We ran isotropic Eliashberg theory in PBEsol on cubic MgSbSn3Te3 [Pm-3m] and found that its T_c (isotropic Migdal–Eliashberg) is 0.2 K.